Compound  Space group  System  Functional  Share of the heat-carrying phonons' scattering that is by four-phonon collisions at 300 K by the Boltzmann equation in r2SCAN [%]  Free path beyond which half of the heat is carried at 300 K by the Boltzmann equation in r2SCAN [nm]
Si3P2  C2/m  temperature: 300  DFT (r2SCAN)  5  283.4
YbMg4S5  R-3m  temperature: 300  DFT (r2SCAN)  12  10.1
Ba3MoO3N2  Fmm2  temperature: 300  r2SCAN+rVV10  24  5.7
chromatite (calcium chromate(VI))  -  temperature: 300  DFT (r2SCAN)  18  16.0